At the revTPSS level, InGaAl2P2Sb2 [No. 3] shows a unit cell volume (8 atoms) of 206.8 Å³.
According to PET-MAD-S 1.6 (machine-learned potential), TiIrSi2 [No. 31] has a unit cell volume (Z = 2) of 112.7 Å³.
According to SevenNet-0 (machine-learned potential), Sc6Ga2BAl3N12 [No. 157] has a unit cell volume (Z = 1) of 293.5 Å³.
At the MEAM (force field) level, V8Ni [I4/mmm] shows a unit cell volume (Z = 2) of 239.2 Å³ and a volume per atom of 13.29 Å³.
According to SevenNet-0 (machine-learned potential), dinickel germanide (Ni2Ge) [No. 194] has a unit cell volume (6 atoms) of 71.12 Å³.
At the DFT (r2SCAN) level, Zr4Ti2Ga3N3 [C2/c] shows a unit cell volume of 717.1 Å³ and a number of atoms in the cell of 48.
According to DFT (r2SCAN), Na2In3Br5 [No. 12] has a unit cell volume of 642.4 Å³ and a number of atoms in the cell of 20.
According to DFT (r2SCAN), Mg3SbN [No. 221] has a unit cell volume of 81.95 Å³ and a number of formula units Z of 1.
According to SevenNet-l3i5 (machine-learned potential), rock-salt indium(II) selenide [No. 225] has a unit cell volume of 209.1 Å³, a number of formula units Z of 4 and a volume per atom of 26.14 Å³.
According to rev-vdW-DF2, Sn2CdO3 [No. 67] has a unit cell volume of 424.0 Å³ and a number of formula units Z of 4.
At the DFT (LDA) level, CsCl-type HfRu shows a unit cell volume (2 atoms) of 32.18 Å³.
At the TM level, CrCo3 [Pmmm] (remark: doubtful) shows a unit cell volume (4 atoms) of 41.67 Å³.
According to DFT (r2SCAN), AgGa4Al7 [P-3m1] has a unit cell volume (12 atoms) of 196.9 Å³ and a volume per atom of 16.41 Å³.
At the GFN1-xTB (tight binding) level, titanium trisulphide (TiS3) [No. 11] (remark: doubtful) shows a unit cell volume (8 atoms) of 129.6 Å³ and a volume per atom of 16.20 Å³.
According to PET-OMat-S (machine-learned potential), In2SiS5 [No. 1] has a unit cell volume of 231.1 Å³ and a number of formula units Z of 1.
At the hybrid DFT (HSE06) level, CaAl2ThO6 [No. 26] shows a unit cell volume of 210.0 Å³ and a number of formula units Z of 2.